First-principles data

crystal, symmetry, theory, melting point [K], heat of fusion by a potential corrected by DFT [kJ/mol], change of volume on melting by a potential corrected by DFT [%]
AcPaO4, Fd-3m, "PET-MAD corrected by r²SCAN, by thermodynamic integration", 2142, 99.6, 9.0